Calculated properties

compound  space group  method  remark  result
Au3 Mg2 Ti1  #123  vdW-DF-C09  other calculations of this phase find no net moment  magnetic moment 0.85 μB/formula unit
Cl6 Cs2 Ir1  #225  DFT-PBEsol  -  magnetic moment 1.00 μB per formula unit